| compound | symmetry | case | functional | static dielectric constant |
|---|---|---|---|---|
| Al5As3S3 | Pmm2 | - | DFT-r2SCAN | 8.6 |
| HgSiF6 | R-3 | - | DFT-r2SCAN | 6.8 |
| Al5As2PSe3 | Pmm2 | - | DFT-r2SCAN | 9.0 |
| double perovskite CaHe2ZrF6 | - | - | DFT-PBEsol | 5.9 |
| Zn7CdS5Se3 | P3m1 | - | DFT-r2SCAN | 9.0 |
| Zn2ScSbO6 | R3 | uniaxial [0001] strain of +2.4% | DFT-r2SCAN | 19.1 |
| CoLa4LiO8 | Cmmm | - | r2SCAN+U and HSE06 | 35.8 |
| RuInCsH6 | P312 | - | DFT-r2SCAN | 11.8 |
| GaInMgF6 | P312 | - | DFT-r2SCAN | 12.1 |
| ErBa2SbO6 | Fm-3m | - | DFT-r2SCAN | 20.5 |
| Sr3O6As | Cmc21 | - | r2SCAN and HSE06 | 10.3 |
| SrZnC2O6 | R-3 | - | r2SCAN+D3(BJ)-ATM | 11.7 |